{"formula": "Zn2SnGeN4", "sg": "Pmn21, no. 31", "xc": "HSE06", "aa component of the lattice thermal conductivity tensor at 300 K (phonon Boltzmann equation, DFT-HSE06) [W/(m K)]": 49.07, "lattice thermal conductivity κ_b at 300 K from HSE06 BTE calculations [W/(m K)]": 41.26, "lattice thermal conductivity along the c axis at 300 K (BTE, HSE06) [W/(m K)]": 49.13, "cutoff MFP giving half of the total lattice thermal conductivity at 300 K by the BTE with the HSE06 hybrid functional [nm]": 387.6, "mean lattice contribution to the thermal conductivity at 300 K with all elements monoisotopic (Boltzmann equation, HSE06) [W/(m K)]": 50.05, "4ph share of the total scattering rate of heat-carrying phonons at 300 K (HSE06 phonon BTE) [%]": 3.4}